Computed values

Task: estimate the r²SCAN result for MnRh$_{5}$S$_{8}$ [F$\bar{4}$3m, no. 216].
Answer: field gradient Vzz (Mn) 0.00 ×10²¹ V/m²

Q: What does HSE give for Hf$_\text{In}$-V$_\text{Ga}$ in indium gallium zinc oxide (InGaZnO$_{4}$) [P2/m, no. 10] (alloy in an ordered configuration) (remark: Hf_In–v_Ga can rearrange into a lower defect; the host may rearrange around v_Ga(0); v_Ga can rearrange into a lower defect)?
A: The binding energy (positive if they attract) (Fermi level at mid-gap) is 0.66 eV and the binding energy (positive if they attract) (between neutral defects) is 1.65 eV.

Task: estimate the PET-MAD-S 1.6 (machine-learned potential) result for SrHgBi [P63mc] (remark: doubtful: it relaxed to a cell whose proportions differ from the given one's by over 8%).
Answer: formation energy -0.64 eV per atom

Task: estimate the r2SCAN+rVV10 result for Sr$_{2}$Pt$_{2}$Sb [C2/c, no. 15].
Answer: states at Fermi level with spin-orbit coupling 0.47 per eV per atom

Task: estimate the r2SCAN+U result for SrMn$_{2}$(PO$_{4}$)$_{2}$ [P$\bar{1}$, no. 2].
Answer: shear modulus 29.7 GPa, Young's modulus 79.7 GPa, Poisson ratio 0.34, density 3.74 g/cm³, hydrostatic bulk modulus 83.4 GPa and universal anisotropy index 1.3

Task: estimate the r²SCAN result for MgCu$_{5}$Au$_{7}$ [Imm2, no. 44].
Answer: formation energy -0.11 eV per atom

Q: What does r2SCAN+rVV10 give for ThN(100)/HfN(100)?
A: The work of separation is 1.38 J/m², the shortest distance across is 2.14 Å and the contact potential is 0.50 eV.

Q: What does AMSET without the carriers' screening of phonons (r2SCAN's bands fitted to HSE06's, with spin-orbit coupling) give for HgIn$_{4}$P$_{4}$S [R3m, no. 160]?
A: The share of polar phonons in the pure crystal's scattering of holes at 600 K is 95 %, the ratio of the best axis's peak power factor with holes at 600 K by AMSET to the worst axis's at that doping is 1.2, the peak power factor with holes at 600 K by AMSET along the best axis is 15.4 μW/(cm K²), the conductivity with 10¹⁹ holes per cm³ at 600 K by AMSET is 22 S/cm and the mobility with 10¹⁹ holes per cm³ at 600 K by AMSET is 14 cm²/(V s).